Computed values

CaNdNi6 in P3m1 was studied in DFT-r2SCAN (remark: 4f levels left out), where its calculated E_g equals 0.00 eV.
Within DFT-HSE06, GdOs2Si2(100) surface in I4/mmm (t_film = 6.2 Å) is found to have a calculated E_g of 0.00 eV.
ZnCo2F6 in P-31m was studied in DFT-HSE06, where its calculated E_g equals 4.67 eV.
MgBe2Se3 in Cc was studied in DFT-HSE06, where its calculated E_g equals 3.55 eV.